Formula & Symmetry & Method & Result \\
\hline
Ba₇CsNb₄O₂₄Ta₄ & #99 & r²SCAN & 633 nm reflectivity contrast between light polarizations 3 points; a* minus b* in the CIE L*a*b* colour space 34 \\
Ge₄LaO₁₂Sr₃ & #229 & r2SCAN+rVV10 & 633 nm reflectivity contrast between light polarizations 0 points; avg. imaginary dielectric constant from band-to-band transitions (800–2500 nm) 0.0; average C_abs/V of a small sphere in water (λ = 700–1350 nm) 36.3 μm² per μm³; average C_abs/V of a small sphere in water (λ = 400–700 nm) 1.3 μm² per μm³ \\
B₁₂KSm & #225 & r²SCAN & 633 nm reflectivity contrast between light polarizations 0 points; avg. imaginary dielectric constant from band-to-band transitions (800–2500 nm) 0.1; average C_abs/V of a small sphere in water (λ = 700–1350 nm) 0.34 μm² per μm³; average C_abs/V of a small sphere in water (λ = 400–700 nm) 5.6 μm² per μm³ \\
Na6Zn5Mo11N22 & P3m1 & r2SCAN+rVV10 & 633 nm reflectivity contrast between light polarizations 12 points \\
Ba₂O₆SbSn & #225 & r2SCAN+rVV10 & 633 nm reflectivity contrast between light polarizations 0 points; avg. imaginary dielectric constant from band-to-band transitions (800–2500 nm) 1.4; average C_abs/V of a small sphere in water (λ = 700–1350 nm) 40.3 μm² per μm³; average C_abs/V of a small sphere in water (λ = 400–700 nm) 4.7 μm² per μm³ \\